With r2SCAN+D3(BJ)-ATM, we obtain for tetragonal Mg₂CdZnTe₄ (space group P4̄2m, No. 111) a conduction-band effective mass of 0.16 mₑ.